Computed values

We ran PBE0 on the (Ca(Zr)–Sr(Zr)) defect complex in monoclinic ZrO₂ (No. 14) (remark: the host may rearrange around Ca_Zr–Sr_Zr(0); the host may rearrange around Ca_Zr(0); the host may rearrange around Sr_Zr(0)) and found that its binding energy (positive if they attract) (Ca_Zr(0) + Sr_Zr(0) → Ca_Zr–Sr_Zr(0)) is 1.28 eV.

When N on O's site next to Sn on Hf's site in monoclinic HfO2 (P21/c) is calculated with PBE0 (remark: some electrons of N_O–Sn_Hf(-3) may be the host's own), the binding energy (positive if they attract) (N_O(-1) + Sn_Hf(-2) → N_O–Sn_Hf(-3)) is -0.69 eV.

When the (Ca(La)–v(Al)) defect complex in rhombohedral LaAlO₃ is calculated with hybrid DFT (HSE06) (remark: the host may rearrange around Ca_La–v_Al(0); the host may rearrange around v_Al(+1); a level of Ca_La–v_Al may be missing), the binding energy (positive if they attract) (Ca_La(-1) + v_Al(+1) → Ca_La–v_Al(0)) is 1.31 eV.

When the (F(O)–v(Sn)) defect complex in rutile SnO₂ (No. 136) is calculated with DFT (r2SCAN) (remark: the host may rearrange around F_O–v_Sn(+1); F_O–v_Sn can rearrange into a lower defect; v_Sn(0) can rearrange into a lower defect; the host may rearrange around v_Sn(0); v_Sn can rearrange into a lower defect), the binding energy (positive if they attract) (F_O(+1) + v_Sn(0) → F_O–v_Sn(+1)) is 1.49 eV.

When the (Se(As)–Si(As)) defect complex in GaAs is calculated with hybrid DFT (HSE06), the binding energy (positive if they attract) (Fermi level at the valence band's top) is 0.29 eV, the binding energy (positive if they attract) (Fermi level at mid-gap) is 0.29 eV, the binding energy (positive if they attract) (Fermi level at the conduction band's bottom) is 0.29 eV and the binding energy (positive if they attract) (between neutral defects) is 1.64 eV.

When the (N(Si)–Oᵢ) defect complex in Si is calculated with DFT (r2SCAN), the binding energy (positive if they attract) (N_Si(+1) + O_i(0) → N_Si–O_i(+1)) is 0.80 eV, the binding energy (positive if they attract) (N_Si(0) + O_i(0) → N_Si–O_i(0)) is 0.96 eV and the binding energy (positive if they attract) (N_Si(-1) + O_i(0) → N_Si–O_i(-1)) is 0.92 eV.

When the (Sn(In)–Fᵢ) defect complex in monoclinic InGaZnO₄ (No. 10) (long-range-ordered alloy) is calculated with hybrid DFT (HSE06) (remark: Sn_In–F_i(0) is lower with its parts further apart; Sn_In–F_i can rearrange into a lower defect; F_i can rearrange into a lower defect), the binding energy (positive if they attract) (Fermi level at mid-gap) is 0.20 eV, the binding energy (positive if they attract) (Fermi level at the conduction band's bottom) is 0.20 eV and the binding energy (positive if they attract) (between neutral defects) is 2.28 eV.

We ran DFT (r2SCAN) on the (Al(Si)–Si(C)) defect complex in 4H-SiC (No. 186) and found that its binding energy (positive if they attract) (Al_Si(-1) + Si_C(+1) → Al_Si–Si_C(0)) is 0.62 eV and its binding energy (positive if they attract) (Al_Si(-1) + Si_C(0) → Al_Si–Si_C(-1)) is -0.43 eV.

We ran PBE0 on the (Si(In)–v(In)) defect complex in bixbyite In₂O₃ and found that its binding energy (positive if they attract) (Si_In(+1) + v_In(-3) → Si_In–v_In(-2)) is 1.73 eV.

When the (C(Si)–P(Si)) defect complex in alpha-quartz SiO₂ (No. 154) is calculated with hybrid DFT (HSE06), the binding energy (positive if they attract) (C_Si(0) + P_Si(+1) → C_Si–P_Si(+1)) is 0.39 eV.

When the (v(O)–v(Si)) defect complex in zircon-type ZrSiO₄ is calculated with hybrid DFT (HSE06) (remark: v_O–v_Si can rearrange into a lower defect; v_Si(0) can rearrange into a lower defect; the host may rearrange around v_Si(0); v_Si can rearrange into a lower defect), the binding energy (positive if they attract) (between neutral defects) is 6.01 eV.

We ran PBE0 on the (La(Al)–v(Al)) defect complex in alpha-Al₂O₃ (remark: La_Al–v_Al(0) can rearrange into a lower defect; the host may rearrange around La_Al–v_Al(0); La_Al–v_Al can rearrange into a lower defect; v_Al can rearrange into a lower defect) and found that its binding energy (positive if they attract) (La_Al(0) + v_Al(0) → La_Al–v_Al(0)) is 2.55 eV.

When the (Li(Zn)–N(O)) defect complex in ZnO is calculated with PBE0 (remark: Li_Zn probably holds its hole too weakly here), the binding energy (positive if they attract) (Li_Zn(-1) + N_O(0) → Li_Zn–N_O(-1)) is 0.29 eV.

We ran PBE0 on the (Mg(Sc)–Mg(Sc)) defect complex in cubic Sc₂O₃ (No. 206) (remark: the host may rearrange around Mg_Sc–Mg_Sc(+1); the host may rearrange around Mg_Sc(+1)) and found that its binding energy (positive if they attract) (Mg_Sc(0) + Mg_Sc(+1) → Mg_Sc–Mg_Sc(+1)) is 1.16 eV.

When the (Al(Ge)–As(Ge)) defect complex in Ge is calculated with DFT (r2SCAN), the binding energy (positive if they attract) (Al_Ge(-1) + As_Ge(+1) → Al_Ge–As_Ge(0)) is 0.59 eV.

We ran hybrid DFT (HSE06) on the (As(N)–Beᵢ) defect complex in GaN (remark: the host may rearrange around As_N–Be_i(0)) and found that its binding energy (positive if they attract) (Fermi level at the conduction band's bottom) is 0.43 eV and its binding energy (positive if they attract) (between neutral defects) is 0.43 eV.